| formula | symmetry | theory | result |
|---|---|---|---|
| Ni$_{3}$Sb$_{2}$O$_{8}$ | Cm, monoclinic | r²SCAN+U | volume 13 Å³/atom |
| PtCs$_{5}$Sb$_{2}$ | R$\bar{3}$m, rhombohedral | r²SCAN+rVV10 | electrons per atom (filled shells, Cs 5p) 5.9; band centre from the Fermi level (filled shells, Cs 5p) -10.20 eV; electrons per atom (filled shells, Pt 5d) 9.3; band centre from the Fermi level (filled shells, Pt 5d) -2.07 eV; electrons per atom (filled shells, Sb 5s) 1.8; band centre from the Fermi level (filled shells, Sb 5s) -8.29 eV |
| LaC6N9 | Cmcm | r2SCAN meta-GGA | energy above hull 279 meV/atom; cohesive energy 5.84 eV/atom; density 2.31 g/cm³ |
| monocalcium aluminate (CaAl$_{2}$O$_{4}$) | P2$_{1}$/m, monoclinic | DFT (PBEsol) | bulk modulus 161 GPa |